First-principles data

DFT-PBEsol run on Co4Ti4Ge7 [#139] finished: conventional cell volume (60 atoms) = 812.4 Å³
MEAM (force field) run on Ni2Pd [#164] finished: conventional cell volume = 37.44 Å³, number of formula units Z = 1